First-principles data

* GaIn₃NSb₃ in No. 160: HSE06 volume of the unit cell (hexagonal axes, Z = 3) 678.1 Å³
* YAlB₂O₆ in No. 148: r²SCAN volume of the unit cell (hexagonal axes) 292.2 Å³, number of formula units Z 3